DFT results

crystal, space group, system, experiment, method, result
GaSbO4, P2_1/c, -, -, HSE, E_form -1.64 eV atom⁻¹
AlSb2Te2Br5, P-1, -, -, r2SCAN+D4, E_form -0.69 eV atom⁻¹
SnPoF6, Fm-3m, -, -, r²SCAN, theoretical density 3.97 g/cm³; crystal binding energy relative to isolated atoms 3.62 eV atom⁻¹
Li2UO4, C2/m, -, -, HSE, computed energy band gap 3.77 eV
rock salt CaS, -, 2 GPa, -, GGA-PBEsol, C44 33.85 GPa; Hill-averaged Poisson ratio 0.236; longitudinal wave velocity of the polycrystalline aggregate 6.855 km/s; polycrystalline transverse sound velocity 4.029 km/s; Debye temperature (elastic) 476.4 K
XeICl, P2_1/c, -, -, r2SCAN+rVV10, theoretical density 3.69 g/cm³; energy above the convex hull of competing phases 36 meV atom⁻¹; crystal binding energy relative to isolated atoms 1.11 eV atom⁻¹
Li2Zn2Mo3N6, P6_3/mmc, temperature: 300, -, "Boltzmann equation in PET-MAD, on a structure that the potential relaxed and DFT didn't", "orientationally averaged κ_ph at T = 300 K from the BTE with MLIP force constants 23.56 W/(m·K); isotopically pure mean κ_L at 300 K (MLIP, BTE) 28.57 W/(m·K); mean ratio of phonon linewidth to phonon frequency at 300 K from the Boltzmann equation with MLIP force constants 0.6 %; wave-like tunneling fraction of κ_L at 300 K from the Boltzmann transport equation with a machine learning potential 1 %; four-phonon scattering rate normalized to the total rate for heat-carrying phonons at 300 K (BTE with MLP force constants) 7 %; Λ at κ_cum/κ_L = 0.5 (MLP-based phonon BTE, 300 K) 28.4 nm"
ZrVF6, Fm-3m, -, -, PW91, computed energy band gap 1.21 eV
rhombohedral Ni3Se2, R32, -, "density = 7.287 g/cm³ (rhombohedral, X-ray density)", r²SCAN, theoretical density 7.46 g/cm³; energy above the convex hull of competing phases -21 meV atom⁻¹; crystal binding energy relative to isolated atoms 4.09 eV atom⁻¹; electronic DOS g(E_F) 0.44 per eV per atom
GaAlBAs3, P3m1, (11-20) in-plane biaxial strain of +3%, -, GGA-PBEsol, lowest optical-branch frequency at the BZ center (negative for an imaginary mode) 62.22 cm^-1
MgZnTe2, P-4m2, -, -, HSEsol, computed E_g (direct) 2.58 eV; theoretical density 4.71 g/cm³; energy above the convex hull of competing phases 13 meV atom⁻¹
NbW, Pm-3m, -, -, PET-OMat-S (machine-learned potential), atomic volume 17.1 Å3/atom
TiMo3N4, P-6m2, "neutral Ti vacancy, 32-atom cell", -, GGA-PBEsol, average outward displacement of the defect's nearest neighbors 0.076 angstrom; largest atomic shift in the host crystal 0.166 angstrom
La4Ge3, I-43d, -, -, r²SCAN, atomic volume 29.6 Å3/atom
RhPdSi2, P2_1/c, -, -, r²SCAN, theoretical density 7.74 g/cm³; energy above the convex hull of competing phases 6 meV atom⁻¹; crystal binding energy relative to isolated atoms 5.42 eV atom⁻¹; electronic DOS g(E_F) 0.21 per eV per atom
"GaSe:Mg (N_Mg = 10^17.6 cm⁻³, T_growth = 350 °C, anion share = 0.75)", -, -, -, VASP (PBEsol with hybrid band edges), log₁₀ of the valence-band hole concentration in cm⁻³ 12.75